NpCs₂Br₄F₂ (space group No. 12); r2SCAN+U; field gradient Vzz (Cs) 4.07 ×10²¹ V/m²; field gradient's asymmetry (Cs) 0.39; quadrupole coupling size (Cs) 0.337 MHz; highest NQR line (Cs) 0.071 MHz; field gradient Vzz (Br) 11.7 ×10²¹ V/m²; field gradient's asymmetry (Br) 0.54
C₁₂H₁₂BN₈Tl (space group No. 2); r2SCAN+rVV10; field gradient Vzz (Tl) -19.1 ×10²¹ V/m²; field gradient's asymmetry (Tl) 0.14; field gradient Vzz (B) -0.102 ×10²¹ V/m²; field gradient's asymmetry (B) 0.94; quadrupole coupling size (B) 0.100 MHz; highest NQR line (B) 0.057 MHz
AgPt₂Ca₅ (space group No. 140); DFT-r2SCAN; field gradient Vzz (Ag) -3.97 ×10²¹ V/m²; field gradient's asymmetry (Ag) 0.00
Sn₃Ag₄MgSr₂ (space group No. 115); DFT-r2SCAN; field gradient Vzz (Sr) 2.35 ×10²¹ V/m²; field gradient's asymmetry (Sr) 0.20; quadrupole coupling size (Sr) 17.3 MHz; highest NQR line (Sr) 2.88 MHz; field gradient Vzz (Mg) 0.70 ×10²¹ V/m²; field gradient's asymmetry (Mg) 0.00
LaMg2InSn (space group Cmcm); DFT-r2SCAN; field gradient Vzz (La) -2.77 ×10²¹ V/m²; field gradient's asymmetry (La) 0.03; quadrupole coupling size (La) 13.8 MHz; highest NQR line (La) 2.95 MHz; field gradient Vzz (Mg) 0.40 ×10²¹ V/m²; field gradient's asymmetry (Mg) 0.35
europium(II) iodide (space group No. 62); r2SCAN+rVV10; field gradient Vzz (Eu) -3.96 ×10²¹ V/m²; field gradient's asymmetry (Eu) 0.77; quadrupole coupling size (Eu) 86.4 MHz; highest NQR line (Eu) 23.8 MHz
Zn₅Pd₄Nb (space group No. 123); DFT-r2SCAN; field gradient Vzz (Nb) 7.01 ×10²¹ V/m²; field gradient's asymmetry (Nb) 0.00; quadrupole coupling size (Nb) 54.2 MHz; highest NQR line (Nb) 9.04 MHz
Pt5Ag2ZnB2 (space group P4/mbm); DFT-r2SCAN; field gradient Vzz (Ag) -1.91 ×10²¹ V/m²; field gradient Vzz (Zn) 1.42 ×10²¹ V/m²; field gradient's asymmetry (Zn) 0.00; quadrupole coupling size (Zn) 4.18 MHz; highest NQR line (Zn) 1.26 MHz
ScCoCa₂O₆ (space group No. 14); r2SCAN+U; field gradient Vzz (Ca) -2.08 ×10²¹ V/m²; field gradient's asymmetry (Ca) 0.28; quadrupole coupling size (Ca) 2.05 MHz; highest NQR line (Ca) 0.436 MHz; field gradient Vzz (Co) 16.1 ×10²¹ V/m²; field gradient's asymmetry (Co) 0.42
NbYbEu₂O₆ (space group No. 14); DFT-r2SCAN; field gradient Vzz (Eu) -11.1 ×10²¹ V/m²; field gradient's asymmetry (Eu) 0.42; quadrupole coupling size (Eu) 243 MHz; highest NQR line (Eu) 70.6 MHz; field gradient Vzz (Nb) -2.04 ×10²¹ V/m²; field gradient's asymmetry (Nb) 0.67
AlZn₂AuLa (space group No. 44); DFT-r2SCAN; field gradient Vzz (La) 8.29 ×10²¹ V/m²; field gradient's asymmetry (La) 0.17; quadrupole coupling size (La) 41.3 MHz; highest NQR line (La) 8.82 MHz; field gradient Vzz (Al) -1.38 ×10²¹ V/m²; field gradient's asymmetry (Al) 0.46
YCaSe₂F (space group No. 129); DFT-r2SCAN; field gradient Vzz (F) -0.32 ×10²¹ V/m²; field gradient's asymmetry (F) 0.00